compound & space group & case & method & remark & result \\
\hline
VFe$_{2}$Pt$_{3}$ & - & slab model of the (110) surface, thickness ≈ 8 Å, indexed as {110} in the underlying tetragonal cell & PBEsol & doubtful & lattice parameter a 3.799 angstrom; lattice parameter b 11.24 angstrom; average nearest-neighbor distance 2.612 angstrom; vertical distance between the top and bottom atoms 5.702 angstrom \\
LaGa$_{2}$Sb & #123 & - & PBEsol & - & lattice parameter a 4.573 angstrom; unit-cell parameter c 4.431 angstrom; mass per unit volume 7.172 g/cc; average nearest-neighbor distance 3.184 angstrom \\